Computed values

GGA-PBEsol gives NaAgB2Te4 (I422) a unit cell volume (16 atoms) of 356.5 Å³ and a volume per atom of 22.28 Å³.